Crystal	Symmetry	Theory	Remark	Result
SrPdAgGe2	#22	MACE-MPA-0 (machine-learned potential)	-	volume of the conventional unit cell (20 atoms) 424.2 Å³
cubic Ag2O	Pn-3m	PET-MAD-S 1.6 (machine-learned potential)	-	unit cell volume 108.1 Å³; number of formula units Z 2
FePd8	#139	r²SCAN	-	conventional cell volume (18 atoms) 264.6 Å³
Ti6InGaSe	F-43m	HSE	-	volume of the conventional unit cell 653.3 Å³; number of formula units Z 4
Ba2In3GaO8	P3	SG4	-	volume of the conventional unit cell 255.0 Å³; number of atoms in the cell 14
In4Ga4As3P5	#38	GGA-PBE	-	conventional cell volume (32 atoms) 787.8 Å³
rock-salt AlN	-	TPSS	-	conventional cell volume 66.99 Å³; number of formula units Z 4; volume per atom 8.373 Å³
TiPdSi	#62	PET-OMAD-S (machine-learned potential)	-	unit cell volume 173.5 Å³; number of formula units Z 4
NbTi3Si4	Pmmm	PET-OMAD-S (machine-learned potential)	-	unit-cell volume (Z = 1) 116.4 Å³
CsLaP4O12	#4	r²SCAN	-	volume of the unit cell 597.2 Å³; number of formula units Z 2
Sc2Co3Ge	#194	SevenNet-0 (machine-learned potential)	-	cell volume V 170.3 Å³; number of atoms in the cell 12
1T-PdSe2	-	GGA-PBEsol	-	volume of the conventional unit cell 57.54 Å³; number of formula units Z 1
brannerite-type MgV2O6	#12	GGA-PBEsol	-	conventional cell volume 198.2 Å³; number of atoms in the cell 18; volume per atom 11.01 Å³
Ba2Au2SnAs	#187	r²SCAN	-	unit cell volume 179.5 Å³; number of formula units Z 1
InF	#129	r²SCAN	-	volume of the conventional unit cell 79.64 Å³; number of formula units Z 2
Li4Al3GaC4	#215	GGA-PBEsol	doubtful	conventional cell volume 117.8 Å³; number of atoms in the cell 12